Simulation summary

compound; symmetry; method; remark; result
PtGeO3; R-3; r²SCAN; -; "unit cell volume (hexagonal axes) 1648 Å³; number of formula units Z 18"
monoclinic Gd7AlNbV7O32; Cm; HSE; -; "cell volume V 1285 Å³; number of atoms in the cell 96"
triclinic Ge2H7Cl3; P1; rev-vdW-DF2; -; "unit cell volume 220.0 Å³; number of formula units Z 1"
tetragonal RbPd4Ge3; P4/mmm; r²SCAN; -; "unit cell volume 167.8 Å³; number of atoms in the cell 8"
half-Heusler MgPtSb; -; HSE; -; "volume of the conventional unit cell 247.7 Å³; number of formula units Z 4"
monoclinic Ba2Cu2HfS5; C2/m; PET-MAD-S 1.6 (machine-learned potential); -; "volume of the conventional unit cell 444.9 Å³; number of atoms in the cell 20"
tetragonal BaAuIn3; I4mm; r2SCAN+rVV10; -; "volume of the conventional unit cell 272.8 Å³; number of atoms in the cell 10"
orthorhombic Li2TaO3; Immm; r2SCAN+rVV10; -; cell volume (12 atoms) 108.1 Å³
orthorhombic palladium disulfide; -; BLYP; it relaxed far from the starting structure; "volume of the conventional unit cell 504.6 Å³; number of formula units Z 4"
cubic Mg5Rh6As6; Im-3m; r²SCAN; -; "unit cell volume 554.5 Å³; number of formula units Z 2; volume per atom 16.31 Å³"
hexagonal Zr2Fe3Si; P63/mmc; r²SCAN; -; "volume of the unit cell 175.2 Å³; number of formula units Z 2"
orthorhombic MgHf2O5; Cmcm; GGA-PBE; -; "unit-cell volume (32 atoms) 434.8 Å³; volume per atom 13.59 Å³"
orthorhombic EuPtIn; Pnma; PBE+U; -; "volume of the conventional unit cell 294.5 Å³; number of atoms in the cell 12"
Rh3CuZn4; I4/mmm; r²SCAN; -; "conventional cell volume 209.4 Å³; number of formula units Z 2; volume per atom 13.09 Å³"
triclinic Pb2In2IBr5; P1; r²SCAN; -; unit-cell volume (10 atoms) 396.5 Å³
monoclinic ZnIn2SeS3; Cm; DFT-LDA; -; unit cell volume (Z = 2) 329.0 Å³